Calculated properties

We ran r²SCAN on Ni₃IrB₂ in C2/m, no. 12 and found that its imaginary part of the interband dielectric function at 0.5 eV is 78, its imaginary part of the interband dielectric function at 0.75 eV is 46, its imaginary part of the interband dielectric function at 1 eV is 34, its imaginary part of the interband dielectric function at 1.25 eV is 30, its imaginary part of the interband dielectric function at 1.5 eV is 26 and its imaginary part of the interband dielectric function at 2 eV is 18.
We ran r²SCAN on CuZr5S10 in P1 and found that its electronic density of states at the Fermi level N(EF) is 0.37 per eV per atom.
When TiTaAlC in P6₃mc, no. 186 is calculated with r²SCAN, the imaginary part of the interband dielectric function at 0.5 eV is 24, the imaginary part of the interband dielectric function at 0.75 eV is 25, the imaginary part of the interband dielectric function at 1 eV is 28, the imaginary part of the interband dielectric function at 1.25 eV is 24, the imaginary part of the interband dielectric function at 1.5 eV is 21 and the imaginary part of the interband dielectric function at 2 eV is 14.
We ran r²SCAN on YMgCrS₄ in Imma, no. 74 (at a temperature of 600 K) and found that its κL along a is 4.3 W/(m K), its lattice contribution to the b-axis thermal conductivity is 4.3 W/(m K) and its κph ∥ c is 3.7 W/(m K).